Within SevenNet-0 (machine-learned potential), orthorhombic CrMn5 in Cmmm is found to have a unit cell volume (Z = 2) of 131.8 Å³ and a volume per atom of 10.98 Å³.
Within r2SCANh, Cs2ZrF6 in P-3m1 is found to have a unit cell volume of 176.1 Å³ and a number of formula units Z of 1.
Within PET-OMat-S (machine-learned potential), rhombohedral Al3In2N2Sb3 in R3m is found to have a unit cell volume (hexagonal axes, 30 atoms) of 703.5 Å³.
cubic Cr4GaCuTe8 in F-43m was studied in r2SCAN, where its unit cell volume equals 1466 Å³, its number of formula units Z equals 4 and its volume per atom equals 26.18 Å³.
tetragonal SnCu2O4 in I-42m was studied in SevenNet-l3i5 (machine-learned potential) (remark: doubtful: it relaxed to a cell whose proportions differ from the given one's by over 8%), where its unit cell volume equals 187.1 Å³ and its number of atoms in the cell equals 14.
Within BLYP, hexagonal NbSc2B6 in P6/mmm is found to have a unit cell volume (9 atoms) of 89.65 Å³.
Within PBE, rock-salt titanium(III) nitride is found to have a unit cell volume of 76.84 Å³, a number of formula units Z of 4 and a volume per atom of 9.604 Å³.
hexagonal GaAgSc in P63/mmc was studied in PBEsol, where its unit cell volume (6 atoms) equals 107.3 Å³ and its volume per atom equals 17.88 Å³.
TiMoCN in P31m was studied in PET-OMAD-S (machine-learned potential), where its unit cell volume equals 127.4 Å³ and its number of atoms in the cell equals 12.
orthorhombic RuCrP in Pnma was studied in r2SCAN, where its unit cell volume equals 160.6 Å³ and its number of formula units Z equals 4.
Within r2SCAN, hexagonal potassium lutetium sulfide in P63/mmc is found to have a unit cell volume (8 atoms) of 198.1 Å³.
hexagonal SnIn2CuO6 in P-6m2 was studied in PBE, where its unit cell volume equals 130.3 Å³ and its number of formula units Z equals 1.